First-principles data

We ran PBEsol on zinc-blende ZnS (F-43m) and found that its volume of the unit cell is 153.2 Å³ and its number of formula units Z is 4.
We ran SevenNet-l3i5 (machine-learned potential) on MgGeN2 (R-3m) and found that its volume of the unit cell (hexagonal axes, 12 atoms) is 117.5 Å³.
We ran r2SCAN on the cesium vanadium bromide CsVBr3 (P63/mmc) and found that its volume of the unit cell is 321.0 Å³ and its number of formula units Z is 2.
When γ-Ti3O5 (C2/c) is calculated with PBEsol, the volume of the unit cell is 334.9 Å³ and the number of atoms in the cell is 32.
When UOs2 intermetallic (Fd-3m) is calculated with r2SCAN (remark: doubtful), the volume of the unit cell (Z = 8) is 425.8 Å³.
When the lanthanum yttrium telluride LaYTe3 (Pnma) is calculated with r²SCAN+rVV10, the volume of the unit cell (Z = 4) is 640.8 Å³ and the volume per atom is 32.04 Å³.
We ran MACE-MPA-0 (machine-learned potential) on the indium aluminum gallium phosphide In6AlGaP8 (Amm2) and found that its volume of the unit cell (32 atoms) is 648.8 Å³ and its volume per atom is 20.27 Å³.
We ran PBE0+SOC on the zinc hafnium titanium oxide Zn2HfTiO6 (R3) and found that its volume of the unit cell (hexagonal axes) is 325.4 Å³, its number of formula units Z is 3 and its volume per atom is 10.85 Å³.
We ran PBE on MgHg2O3 (Cmc21) and found that its volume of the unit cell (Z = 4) is 387.9 Å³.
We ran r²SCAN+rVV10 on K2TeO3 (P-3) and found that its volume of the unit cell is 234.2 Å³, its number of atoms in the cell is 12 and its volume per atom is 19.52 Å³.
When Nb5W4Al (P4/mmm) is calculated with PBEsol, the volume of the unit cell is 164.9 Å³ and the number of atoms in the cell is 10.
We ran r2SCAN on the actinium titanium vanadium sulfide Ac2TiVS6 (P21/c) and found that its volume of the unit cell (Z = 2) is 441.8 Å³ and its volume per atom is 22.09 Å³.